DFT results

Q: What does DFT-r2SCAN give for monoclinic As1 Ge1 N3 (P2₁)?
A: The volume of the unit cell is 132.7 Å³ and the number of formula units Z is 2.